First-principles data

With anisotropic Eliashberg theory in PBEsol, we obtain for orthorhombic cobalt monophosphide a superconducting temperature by anisotropic Eliashberg theory of 0.0 K.